tetragonal Au14InSn (P4/mmm) / DFT (r2SCAN) / hull distance 32 meV/atom / cohesive energy per atom 3.37 eV atom⁻¹ / N(EF) 0.27 per eV per atom / bare Sommerfeld coefficient 10.1 mJ/(mol K²) / density 17.16 g/cm³ / ΔHf (incl. SOC) -0.017 eV atom⁻¹
rhombohedral AuHfN (R-3m) / DFT (r2SCAN) / hull distance 57 meV/atom / cohesive energy per atom 6.08 eV atom⁻¹ / N(EF) 0.011 per eV per atom / bare Sommerfeld coefficient 0.09 mJ/(mol K²) / density 13.2 g/cm³ / ΔHf (incl. SOC) -1.207 eV atom⁻¹